DyCuSi (#194)
functional: DFT (r2SCAN)
wavelength (dip in reflectance): 460 nm
reflectance (dip in reflectance): 30 %

GeBi<sub>2</sub>Se<sub>2</sub>Te<sub>2</sub> (#166)
functional: MS-B86bl
theoretical band gap: 0.00 eV

Mg<sub>2</sub>Zn<sub>2</sub>S<sub>3</sub>Se (#6)
functional: HISS+SOC
theoretical smallest direct gap: 3.825 eV

stannite Cu<sub>2</sub>CdGeTe<sub>4</sub>, uniaxially strained by -1.6% along [001]
functional: DFT (PBEsol)
lowest optical phonon at the zone centre (negative if imaginary): 40.25 cm⁻¹

CoMnAlO<sub>4</sub> (#91)
functional: r2SCAN+U
field gradient Vzz (Co): -1.52 ×10²¹ V/m²
field gradient's asymmetry (Co): 0.44
quadrupole coupling size (Co): 15.5 MHz
highest NQR line (Co): 3.25 MHz
field gradient Vzz (Mn): -4.89 ×10²¹ V/m²
field gradient's asymmetry (Mn): 0.88

Li<sub>2</sub>Mg(SeO<sub>3</sub>)<sub>2</sub> (#147)
functional: r2SCAN+rVV10 shifted to the HSE06 gap
onset of direct absorption at 1 per μm: 5.77 eV
theoretical onset above band gap: 0.41 eV
onset of direct absorption at 10 per μm: 6.13 eV
direct absorption at 589 nm: 0.00 per μm
efficiency of an ideal solar cell 0.5 μm thick by direct absorption: 0.0 %

Zr<sub>2</sub>N (#58)
functional: DFT (r2SCAN)
lattice constant a: 5.401 Å
lattice constant b: 5.428 Å
lattice constant c: 3.303 Å
density: 6.738 g/cm³
mean distance to the nearest neighbour: 2.270 Å
mean distance from Zr to its 3 nearest neighbours: 2.271 Å

Sr<sub>3</sub>InRhO<sub>6</sub> (#167)
functional: DFT (r2SCAN)
highest mode slope: 4.7 cm-1/GPa
highest mode Gruneisen parameter: 0.97
least Gruneisen parameter of modes from 50 cm-1: 0.89
bulk modulus: 120 GPa

La₆AuTe₅ (C2/m)
functional: r2SCAN+rVV10
elastic constant (C11): 94.2 GPa
elastic constant (C12): 31.6 GPa
elastic constant (C13): 47.9 GPa
elastic constant (C22): 95.0 GPa
elastic constant (C23): 46.7 GPa
elastic constant (C33): 77.9 GPa

ordered Hf<sub>0.5</sub>Ti<sub>0.5</sub>Nb<sub>2</sub> (#2)
functional: DFT (r2SCAN)
field gradient Vzz (Hf): 12.6 ×10²¹ V/m²
field gradient's asymmetry (Hf): 0.78
quadrupole coupling size (Hf): 1031 MHz
highest NQR line (Hf): 207 MHz
field gradient Vzz (Ti): -1.72 ×10²¹ V/m²
field gradient's asymmetry (Ti): 0.55

Ti<sub>3</sub>Ni<sub>3</sub>PdAs<sub>4</sub> (#6)
functional: DFT (r2SCAN)
volume: 15.0 Å³/atom

Fe3GaAl2 (Pmmm)
functional: DFT (r2SCAN)
largest atomic moment: 2.30 μB
magnetisation: 0.00 T
size of the spin polarisation at Fermi level: 0.00 %

B1 YN, temperature: 300
functional: Boltzmann equation in PBEsol
mean width of the phonons, as a share of their frequency, at 300 K by the Boltzmann equation in PBEsol: 1.89 %
share of the lattice thermal conductivity that is tunnelling between modes at 300 K by the Boltzmann equation in PBEsol: 0.79 %

Ge/Hg<sub>0.25</sub>Zn<sub>0.375</sub>Mg<sub>0.375</sub>S heterostructure grown on Ge(110)
functional: HSE06 + spin-orbit coupling
remark: this method failed a lab check: barrier for electrons
electron barrier from the first layer into the second: -0.255 eV

La<sub>2</sub>Co<sub>3</sub>RuGe<sub>4</sub> (#115)
functional: SCAN
net moment: 0.14 μB/atom

Ba<sub>3</sub>LaRhO<sub>6</sub> (#167)
functional: DFT (r2SCAN)
strongest infrared line: 421 cm-1
strongest infrared line's intensity: 2374 km/mol
total infrared intensity: 7330 km/mol
highest polar longitudinal frequency: 531 cm-1